* pentahydroborite (CaB2O(OH)6·2H2O), (011) surface, terminated by H over H: r2SCAN+rVV10 depth of empty surface states below the conduction band minimum 0.22 eV, isotropic part of the surface stress tensor (positive for tension) 0.3 N/m
* ZnBeS2 (Pna21), (100) surface, ending in ZnBeS2 over ZnBeS2: r²SCAN depth of empty surface states below the conduction band minimum 0.25 eV, isotropic part of the surface stress tensor (positive for tension) 0.2 N/m
* downeyite (SeO2), (201) surface, terminated by O over Se: r2SCAN+rVV10 depth of empty surface states below the conduction band minimum 0.20 eV, isotropic part of the surface stress tensor (positive for tension) 0.5 N/m
* AgVOF4 (P21/c), (100) surface, ending in F over AgO: r²SCAN depth of empty surface states below the conduction band minimum 0.15 eV, isotropic part of the surface stress tensor (positive for tension) 0.7 N/m